Simulation summary

Cs2Ba2(CO3)3 [I213] / DFT (r2SCAN) / cell volume V (Z = 4) 1113 Å³ / volume per atom 17.39 Å³